DFT results

Y4GeO8 (Pnma), Mg on Y's site, site 8d at 0.1 0.01 0.53 / r2SCAN with HSE06 band edges / PL band width W(300 K) for electron capture by the 0 state 0.79 eV
Ta2Pd8Al (Immm) / r²SCAN / mean atoms-in-molecules (AIM) basin volume for Ta 13.1 Å³ / mean atoms-in-molecules (AIM) basin volume for Pd 17.3 Å³ / mean atoms-in-molecules (AIM) basin volume for Al 5.6 Å³
La3Ni2Si3 (Cmcm) / r²SCAN / lightness (L*) 73 / CIE 1976 a* coordinate 0.00 / b* coordinate in CIELAB colour space 1 / C* (CIELAB color) 1
BeZnPb2As4 (I-4) / r²SCAN / cutoff MFP giving half of the total lattice thermal conductivity at 300 K by the BTE with the r2SCAN meta-GGA 230.8 nm / Γ_4ph/Γ_total of heat-carrying phonons at 300 K (r2SCAN, BTE) 10.7 %
BaTiO3 (Amm2), neutral oxygen vacancy (next to 2 Ti), 30-atom simulation cell / GGA-PBEsol (remark: doubtful: the moment doesn't fit the electron count, so bands are partly filled on this k-mesh) / computed max. energy gap near EF 1.902 eV / computed HOMO-LUMO gap 0.000 eV; vs experimental value: undoped BaTiO3 (tetragonal, P4mm): band gap 3.3 eV
LaPd2Al4 (Pnma) / r²SCAN / La-site Vzz 4.25 ×10²¹ V/m² / La quadrupolar asymmetry parameter ηQ 0.61 / La quadrupolar coupling magnitude 21.2 MHz / highest La NQR frequency 4.36 MHz
CsSr2PuCl8 (Pmmm) / r2SCAN+rVV10 shifted to the HSE06 gap / na(589 nm) 1.68 / b-axis refractive index at 589 nm 1.70 / refractive index nc at 589 nm 1.69
Y8NSe4S3 (R-3m) / r²SCAN / interband imaginary permittivity ε″ at 0.5 eV 62 / interband imaginary permittivity ε″ at 0.75 eV 32 / interband imaginary permittivity ε″ at 1 eV 22 / interband imaginary permittivity ε″ at 1.25 eV 21 / interband imaginary permittivity ε″ at 1.5 eV 15 / interband imaginary permittivity ε″ at 2 eV 6.9